Simulation summary

r2SCAN+rVV10 gives CsLuCdTe3 [Cmcm] a largest eigenvalue of κ_lat (r2SCAN, phonon BTE, T = 300 K) of 1.66 W/mK. hybrid DFT (HSE06) gives monoclinic cerium thorium plutonium phosphide (Ce2Th3PuP6) [C2/m, No. 12] a theoretical band gap of 0.00 eV. DFT (r2SCAN) predicts that hexagonal Mg-Pd-In compound Mg6PdIn2 [P-62m, No. 189] has an interband ε_2 at 3 eV of 7.8 and an interband ε_2 at 5 eV of 2.2. DFT (LDA) gives monoclinic Al2NaS3I [Cm, No. 8] (remark: doubtful) a harmonic mean of the directional hole effective masses of 0.692 m_0. hybrid DFT (HSE06) predicts that the (010) facet of triclinic C2H7GdO8S [P-1, No. 2] (outermost layer H (out of HO), subsurface C (out of CH2O), H2O (out of CH2O), H, C, O (out of HO) and H, from the bulk band edges) has a surface ionization energy of 7.91 eV. r2SCAN + spin-orbit coupling gives hole transport in tetragonal strontium palladium fluoride (SrPdF4) [I4/mcm, No. 140] (remark: The undoped crystal's own electrons and holes change the coefficient by 10 μV/K or more up to 10¹⁸ per cm³ at 900 K, and the second set's often at heavier doping and lower temperature too. Those values hang on the gap, and on giving electrons and holes the same relaxation time. r2SCAN usually makes a gap too narrow. HSE06 gives these bands a gap of 3.58 eV; The holes are so heavy that they may hop rather than move in bands, which the calculation assumes) a S (900 K, doping 1e+18 cm⁻³) of 653 uV/K, a S (900 K, doping 1e+19 cm⁻³) of 650 uV/K, a S (900 K, doping 1e+20 cm⁻³) of 454 uV/K and a S (900 K, doping 1e+21 cm⁻³) of 252 uV/K. Boltzmann equation in r2SCAN+rVV10 gives 1T-zirconium ditelluride [P-3m1, No. 164] (remark: without scattering by electrons; metallic, and in good metals electrons carry most of the heat; the lattice part leaves out scattering by electrons, so may be too high) a Wiedemann-Franz electronic thermal conductivity κ_el at 300 K in PBEsol with spin-orbit coupling of 13.00 W/mK, a κ_ph anisotropy ratio (max/min, 300 K, r2SCAN-BTE) of 5.62, a smallest eigenvalue of the κ_L tensor at 300 K (r2SCAN-BTE) of 1.58 W/mK and a mean phonon thermal conductivity κ_ph at 300 K calculated using r2SCAN with van der Waals corrections of 6.5 W/mK. r2SCAN+rVV10 gives P63/mmc Nb2AlC(0001) on Fm-3m CaF2(110) (remark: this method failed a lab check: work of separation) an ideal work of separation of 0.71 J/m². rVV10 gives a sheet of HfSn2S3Se3 [R3] (1 layer) a cleavage energy of 0.35 J/m². DFT (r2SCAN) predicts that triclinic CuTiP2O8 [P1, No. 1] has a μ_0M_s of 0.081 T and a spin polarization at the Fermi level of -100 %. hybrid DFT (HSE06) predicts that an Al(Mg) center in wolframite-type magnesium tungstate [P2/c, No. 13] (remark: further charges may be stable) has a transition level ε(1+/0) measured from the VBM of 4.17 eV and a transition level ε(1+/0) measured down from the CBM of 0.67 eV. r2SCAN+rVV10 gives trigonal GaGeSb [P-3m1, No. 164] (300 K) (remark: metallic, and in good metals electrons carry most of the heat; the lattice part leaves out scattering by electrons, so may be too high) an a-axis phonon thermal conductivity κ_ph of 26 W/mK, a lattice thermal conductivity along the b axis of 26 W/mK and a LTC along the c-axis of 22 W/mK. DFT (r2SCAN) gives orthorhombic rhodium silicide (Rh2Si) [Pnma, No. 62] a volume per atom of 13.2 Å³ per atom. SevenNet-0 (machine-learned potential) predicts that trigonal ordered BeHg0.5Zn0.5Te2 [P3m1, No. 156] has a formation energy of -0.31 eV per atom. DFT (r2SCAN) predicts that trigonal copper scandium sulfide (CuScS2) [P3m1, No. 156] has an upper-bound estimate of the polarization reversal barrier E_b of 361 meV per atom, a polar double-well depth (upper bound) of 95.5 meV per atom and an energy of the nonpolar reference structure relative to the polar phase of 95.5 meV per atom. r2SCAN+rVV10 with HSE06 band edges predicts that a Vac(Te) center in monoclinic InSiTe3 [C2/m, No. 12] (Wyckoff 4i, x = 0.25, y = 0, z = 0.26, growth conditions giving the defect its lowest formation energy) has a defect formation energy at the valence band maximum (q = +2) of 0.79 eV, a defect formation energy at the valence band maximum (q = +1) of 1.09 eV, a defect formation energy at the valence band maximum (q = 0) of 1.40 eV and a defect formation energy at the valence band maximum (q = -2) of 4.16 eV. DFT (r2SCAN) predicts that HfNbMo14 [Cmmm] has a resistivity × MFP, worst axis of 9.62 ×10⁻¹⁶ Ω m². hybrid DFT (HSE06) predicts that a N(O) center in hexagonal lithium peroxide (Li2O2) [P-62m, No. 189] (Wyck. 2e, frac. coords [0, 0, 0.31]) has a transition level ε(1+/0) measured from the VBM of 0.97 eV and a transition level ε(1+/0) measured down from the CBM of 3.26 eV. DFT (r2SCAN) predicts that cubic KCs2AsF6 [Fm-3m, No. 225] has a D_calc of 4.17 g/cm3, an energy relative to the most stable decomposition products of 40 meV per atom and a cohesive energy per atom of 3.73 eV per atom. HLE17 predicts that orthorhombic Pb2Sn2GeSTe4 [Imm2, No. 44] has a theoretical band gap of 1.14 eV. r2SCAN shifted to the HSE06 gap gives braggite (Pt3PdS4) an index of refraction at 589 nm for light polarized perpendicular to the c-axis of 4.41 and a refractive index n_c at 589 nm of 5.04. r2SCAN+rVV10 with HSE06 band edges gives a H(i) center in monoclinic Ba3Sb2S7 [C2/c, No. 15] (at the chemical potential limit most favorable to the defect) a defect formation energy at the valence band maximum (q = +1) of 0.06 eV and a defect formation energy at the valence band maximum (q = -1) of 2.53 eV. r2SCAN+U shifted to the HSE06 gap predicts that monoclinic nickel selenate (NiSeO4) [C2/c, No. 15] has a refractive index at 589 nm for light polarized along b of 1.74, a n (λ = 589 nm, E at 42° to c) of 1.79 and a n(589 nm) at 35° from the a axis of 1.86. hybrid DFT (HSE06) predicts that the (111) facet of cubic Zr-Cd compound ZrCd3 [Pm-3m, No. 221] (10.0 Å thick film) (remark: doubtful) has a N(E) within ~0.2 eV of E_F of 0.621 states/eV per atom. LAK gives tetragonal Ba-Sc-Au compound BaScAu2 [P4/mmm, No. 123] a volume per atom of 26.2 Å³ per atom. Eliashberg theory (on r2SCAN's linear response, with PBEsol's spin-orbit correction) predicts that cubic Th-Rh-Be compound Th2Rh6Be [Fm-3m, No. 225] has a Sommerfeld coefficient γ (r2SCAN, SOC-corrected where applicable) of 25.45 mJ/(mol K²), a superconducting transition temperature from anisotropic Eliashberg theory in r2SCAN, including any correction for spin-orbit coupling of 0.3 K, a r2SCAN electron-phonon coupling constant λ including any spin-orbit correction of 0.38, a r2SCAN superconducting transition temperature from isotropic Eliashberg theory including any spin-orbit correction of 0.2 K, a clean-limit London penetration depth (r2SCAN, with any spin-orbit correction) of 47 nm and a coherence length ξ of the defect-free superconductor from r2SCAN, with any correction for spin-orbit interaction of 2224 nm. hybrid DFT (HSE06) predicts that La on Hg's site in Ag2HgSnSe4 [Pmn21] has a transition level ε(1+/0) measured from the VBM of 0.47 eV and a transition level ε(1+/0) measured down from the CBM of 0.00 eV. DFT (r2SCAN) predicts that rhombohedral boron carbide [R-3m, No. 166] has a nearest-neighbour spacing d(C–C) of 1.33 angstrom, a closest B–C contact distance of 1.66 angstrom and a nearest-neighbour spacing d(B–B) of 1.71 angstrom. r2SCAN+rVV10 with HSE06 band edges predicts that RuAl(100) deposited on Sb2Se3(100) (remark: this method failed a lab check: a barrier's change between two metals on one substrate) has an n-type Schottky barrier of 0.36 eV and a p-type Schottky barrier of 0.98 eV. DFT (r2SCAN) predicts that NiAs-type NiTe [P63/mmc] has a max. phonon frequency of 201 cm^-1, a ⟨ω_ph⟩ of 123 cm^-1, a Debye temperature θ_D from the average phonon frequency of 235 K, a largest gap in the phonon spectrum of 0 cm^-1, an E_ZPE of 22.8 meV per atom and a specific heat at constant volume at 298 K of 0.260 J/g·K. hybrid DFT (HSE06) gives a Vac(Mg) center in trigonal strontium magnesium copper arsenide (Sr3Mg2Cu2As4) [P-3m1, No. 164] (remark: further charges may be stable) a transition level ε(0/1-) measured from the VBM of 0.02 eV, a transition level ε(0/1-) measured down from the CBM of 0.98 eV, a transition level ε(1-/2-) measured from the VBM of 0.06 eV and a transition level ε(1-/2-) measured down from the CBM of 0.94 eV. r2SCAN + spin-orbit coupling predicts that electrons in gamma-Y2Si2O7 [P21/c] has a maximum S²σ/τ at 300 K of 3.0 ×10¹⁰ W/(m K² s) and a maximum S²σ/τ at 600 K of 8.2 ×10¹⁰ W/(m K² s).